Q: What does r2SCAN give for orthorhombic Hf2O9As2 (Cmce)?
A: The unit cell volume is 733.7 Å³ and the number of formula units Z is 4.

Task: estimate the LDA result for orthorhombic indium aluminum phosphide (In3AlP4) (Amm2).
Answer: unit cell volume 377.2 Å³ and number of formula units Z 2

Task: estimate the PBEsol result for orthorhombic Nb6B3C (Amm2).
Answer: unit-cell volume (20 atoms) 243.9 Å³ and volume per atom 12.19 Å³

Q: What does r2SCAN give for Co4Pd3Ru (Immm)?
A: The cell volume (16 atoms) is 208.8 Å³.

Task: estimate the r2SCAN result for rhombohedral Bi4Pb2Sb2Te11 (R-3m).
Answer: conventional cell volume (hexagonal axes, Z = 3) 2024 Å³

Task: estimate the PET-OMat-S (machine-learned potential) result for tetragonal GeSb2Se4 (I-4m2).
Answer: unit cell volume 375.2 Å³ and number of atoms in the cell 14

Q: What does r2SCAN give for hexagonal scandium monotelluride (ScTe) (P63/mmc)?
A: The unit-cell volume is 203.1 Å³, the number of atoms in the cell is 8 and the volume per atom is 25.39 Å³.

Task: estimate the r2SCAN result for K2FeH5 (C2/m).
Answer: cell volume 434.9 Å³ and number of atoms in the cell 32

Q: What does LDA give for monoclinic AlGaB2N4 (Pm)?
A: The conventional cell volume is 64.32 Å³ and the number of atoms in the cell is 8.

Task: estimate the r2SCAN+rVV10 result for tetragonal thallium indium ditelluride (I4/mcm).
Answer: cell volume V 524.6 Å³ and number of formula units Z 4

Q: What does PW91 give for monoclinic NbBi2Y4SbO14 (C2/m)?
A: The volume of the conventional unit cell (Z = 2) is 627.3 Å³.

Q: What does HSE06 give for cubic mercury aluminum sulfide (HgAl2S4) (Fd-3m)?
A: The cell volume V (Z = 8) is 1093 Å³ and the volume per atom is 19.51 Å³.

Q: What does r2SCAN+D3(BJ) give for monoclinic HfSSe (C2/m)?
A: The volume of the unit cell (24 atoms) is 573.1 Å³ and the volume per atom is 23.88 Å³.

Task: estimate the GFN1-xTB (tight binding) result for tetragonal Si5C3Ge2 (I-4m2).
Answer: conventional cell volume 302.5 Å³ and number of atoms in the cell 20

Task: estimate the PBE result for B1 sodium chloride.
Answer: volume of the conventional unit cell 184.8 Å³, number of atoms in the cell 8 and volume per atom 23.10 Å³

Task: estimate the PBEsol result for orthorhombic Pd4ZrV2Ge2Si2 (Immm).
Answer: unit cell volume 330.1 Å³ and number of formula units Z 2

Q: What does r2SCAN give for rhombohedral ordered SrSe0.5Te0.5 (R-3m)?
A: The unit-cell volume (hexagonal axes, 12 atoms) is 410.7 Å³.

Q: What does HSE06 give for cubic SnNi4GeS8 (F-43m)?
A: The volume of the conventional unit cell (56 atoms) is 967.7 Å³.

Q: What does r2SCAN+rVV10 give for RbLi2Bi (Pmmn)?
A: The cell volume (8 atoms) is 244.7 Å³.

Task: estimate the PET-OMat-S (machine-learned potential) result for NdCu2GeP (I4mm).
Answer: unit-cell volume 168.5 Å³ and number of formula units Z 2

Task: estimate the BEEF-vdW result for monoclinic In-Sn compound In7Sn3 (C2/m).
Answer: unit cell volume 578.3 Å³, number of atoms in the cell 20 and volume per atom 28.91 Å³

Task: estimate the LDA result for CdRu2Al3 (P4/mmm).
Answer: volume of the conventional unit cell 86.91 Å³, number of formula units Z 1 and volume per atom 14.48 Å³

Task: estimate the r2SCAN+SOC result for cubic Cd3GeN (Pm-3m).
Answer: unit cell volume (5 atoms) 94.41 Å³

Task: estimate the PBEsol+D3(BJ) result for tetragonal barium cadmium antimonide (BaCdSb2) (P4/nmm).
Answer: unit cell volume 231.4 Å³ and number of atoms in the cell 8

Task: estimate the PBEsol result for monoclinic scandium tungsten nitride (ScWN3) (Pm).
Answer: unit cell volume 67.18 Å³ and number of atoms in the cell 5

Q: What does HSE06 give for Ca2CdSi (Fm-3m)?
A: The volume of the unit cell (Z = 4) is 406.1 Å³.

Task: estimate the HSE06 result for scheelite scandium vanadate.
Answer: unit cell volume 250.4 Å³, number of atoms in the cell 24 and volume per atom 10.43 Å³

Task: estimate the r2SCAN result for cubic cobalt gold sulfide (Co5AuS8) (F-43m).
Answer: cell volume V (Z = 4) 873.6 Å³

Q: What does r2SCAN give for tetragonal ytterbium cobalt silicide (YbCoSi3) (I4mm)?
A: The conventional cell volume is 151.9 Å³, the number of formula units Z is 2 and the volume per atom is 15.19 Å³.

Task: estimate the PBE result for NaLaSn2O6 (P4/mmm).
Answer: volume of the unit cell (Z = 1) 136.5 Å³ and volume per atom 13.65 Å³

Task: estimate the r2SCAN result for orthorhombic NiPSe (Pbca).
Answer: volume of the unit cell (24 atoms) 375.4 Å³ and volume per atom 15.64 Å³

Task: estimate the PW91 result for Zr3Ti2N5 (I4/mmm).
Answer: unit cell volume (20 atoms) 225.6 Å³